Calculated properties

When α-Cu2P2O7 (300 K) is calculated with r2SCAN meta-GGA, the cubic forces at classical thermal displacements percent of harmonic is 14.
When La3YV4O16 (C222) (at 300 K) is calculated with r2SCAN meta-GGA, the cubic forces at classical thermal displacements percent of harmonic is 14, the four phonon percent of heat carrying phonons scattering is 10 and the tunnelling percent of conductivity is 10.
We ran r2SCAN meta-GGA on K2NiF4-type ZnK2F4 (300 K) and found that its cubic forces at classical thermal displacements percent of harmonic is 27, its four phonon percent of heat carrying phonons scattering is 20 and its tunnelling percent of conductivity is 16.
When Sn3GeTe4 (R3m) (at 300 K) is calculated with r2SCAN+rVV10, the cubic forces at classical thermal displacements percent of harmonic is 27, the four phonon percent of heat carrying phonons scattering is 18 and the tunnelling percent of conductivity is 7.
When NiPtS4 (nickel platinum sulfide) (P2/m) (600 K) is calculated with r2SCAN+rVV10, the cubic forces at classical thermal displacements percent of harmonic is 20, the four phonon percent of heat carrying phonons scattering is 9 and the tunnelling percent of conductivity is 0.00.
We ran r2SCAN meta-GGA on AgCuAl2O4 (silver copper aluminum oxide) (P-6m2) (600 K) and found that its cubic forces at classical thermal displacements percent of harmonic is 19, its four phonon percent of heat carrying phonons scattering is 14 and its tunnelling percent of conductivity is 3.
We ran r2SCAN+rVV10 on Ga2Mg2Te2S3 (P-3m1) (300 K) and found that its cubic forces at classical thermal displacements percent of harmonic is 20, its four phonon percent of heat carrying phonons scattering is 9 and its tunnelling percent of conductivity is 5.
When intermetallic Cu7Ag (Fm-3m) (600 K) is calculated with r2SCAN meta-GGA, the cubic forces at classical thermal displacements percent of harmonic is 26 and the four phonon percent of heat carrying phonons scattering is 21.
We ran r2SCAN meta-GGA on PbRaSi2O6 (Cmcm) (300 K) and found that its cubic forces at classical thermal displacements percent of harmonic is 13.
When α-Ta2C (600 K) is calculated with r2SCAN meta-GGA, the cubic forces at classical thermal displacements percent of harmonic is 15, the four phonon percent of heat carrying phonons scattering is 25 and the tunnelling percent of conductivity is 0.00.
When VAg3Se3S (R3m) (300 K) is calculated with r2SCAN+rVV10, the cubic forces at classical thermal displacements percent of harmonic is 22, the four phonon percent of heat carrying phonons scattering is 45 and the tunnelling percent of conductivity is 7.
When MgCaBaAsP (Cmc21) (300 K) is calculated with r2SCAN+rVV10, the cubic forces at classical thermal displacements percent of harmonic is 18, the four phonon percent of heat carrying phonons scattering is 6 and the tunnelling percent of conductivity is 4.